First-principles data

With r²SCAN, we obtain for trigonal CGaMoNb (space group P-3m1, No. 164) an elastic constant (C11) of 309 GPa, an elastic constant (C12) of 105 GPa, an elastic constant (C13) of 162 GPa, an elastic constant (C33) of 293 GPa, an elastic constant (C44) of 146 GPa and an elastic constant (C14) of -6.6 GPa.

Calculations on K3InP2 (space group Ibam) with r²SCAN and r²SCAN+rVV10 yield an electronic permittivity of 5.72, an ionic permittivity of 5.92, a refractive index of 2.39, a birefringence of 0.281, a reflectance below the gap of 0.168 and an electronic polarisability of 27.0 Å³ per formula unit.

Calculations on Sr2MnAsO6 (space group I4/m) with r²SCAN+U yield a quadrupole coupling size (Mn) of 15.7 MHz, a highest NQR line (Mn) of 4.71 MHz, a field gradient Vzz (As) of -9.80 ×10²¹ V/m², a field gradient's asymmetry (As) of 0.00, a quadrupole coupling size (As) of 73.7 MHz and a highest NQR line (As) of 36.8 MHz.

Calculations on wurtzite zinc telluride (space group P63mc, No. 186) (+2% (11-20) biaxial strain) with bond-order (force field) yield a lowest optical phonon at the zone centre (negative if imaginary) of 53.72 cm⁻¹.

With r²SCAN shifted to the HSE06 gap+SOC, we obtain for monoclinic BiInNa2O4 (space group P2/m, No. 10) an onset of direct absorption at 1 per μm of 3.04 eV, a calculated onset above band gap of 0.48 eV, an onset of direct absorption at 10 per μm of 3.48 eV, a direct absorption at 589 nm of 0.00 per μm and an efficiency of an ideal solar cell 0.5 μm thick by direct absorption of 3.3 %.

Calculations on orthorhombic FeIrNbRu (space group Pmmm, No. 47) with r²SCAN yield a largest spin moment within a sphere of 2.92 μB.

With r²SCAN with HSE06 band edges, we obtain for Cl on F's site in matlockite-type SrClF (space group P4/nmm) (remark: further charges may be stable) an emission width at 300 K (electron capture at charge +1) of 0.70 eV.

With r²SCAN, we obtain for orthorhombic B3NTi3 (space group Cmcm, No. 63) a bulk modulus of 249 GPa.

With r²SCAN+U, we obtain for tetragonal Br2CrFGa (space group P4/mmm, No. 123) a magnetic moment of 0.00 μB/atom.

With r²SCAN, we obtain for rhombohedral Ag2Cr3NiSe8 (space group R-3m, No. 166) a vibrational free energy (50 K) of 29 meV/atom, a vibrational free energy (100 K) of 25 meV/atom, a vibrational free energy (200 K) of 5 meV/atom, a vibrational free energy (298 K) of -27 meV/atom, a vibrational free energy (600 K) of -165 meV/atom and a vibrational free energy (1000 K) of -409 meV/atom.

Calculations on Pt2Si (space group I4/mmm) with r²SCAN yield a plasma energy (a) of 6.2 eV and a plasma energy (c) of 9.4 eV.

With PBEsol, we obtain for tetragonal AlGa4N5 (space group I-4, No. 82) a transverse speed of sound in a polycrystal of 4.398 km/s and an elastic Debye temperature of 650.9 K.

Calculations on monoclinic Al2CaP4Sr2 (space group C2/m, No. 12) with r²SCAN shifted to the HSE06 gap yield a refractive index at 589 nm (along b) of 3.09, a refractive index at 589 nm (at 29° from a) of 3.12 and a refractive index at 589 nm (at 49° from c) of 3.41.

Calculations on rhombohedral Pb3S8SnSr3 (space group R-3m, No. 166) with r²SCAN+rVV10 yield an electrons per atom (filled shells, S 3p) of 5.0 and a band centre from the valence band top (filled shells, S 3p) of -2.10 eV.

With HSE06+SOC, we obtain for n-type carriers in cubic F6KRb2Rh (space group Fm-3m, No. 225) a Seebeck coefficient at 900 K (doping 1e+18 per cm³) of -815 μV/K, a Seebeck coefficient at 900 K (doping 1e+19 per cm³) of -617 μV/K, a Seebeck coefficient at 900 K (doping 1e+20 per cm³) of -418 μV/K and a Seebeck coefficient at 900 K (doping 1e+21 per cm³) of -219 μV/K.

With SOGGA, we obtain for tetragonal Ge2NiPd2Ru (space group P-4m2, No. 115) a lowest optical phonon at the zone centre (negative if imaginary) of 86.13 cm⁻¹.